{"compound": "Ir(001) on MgO(001) (rock salt structure)", "method": "r2SCAN+rVV10", "interfacial spacing d [Å]": 2.42}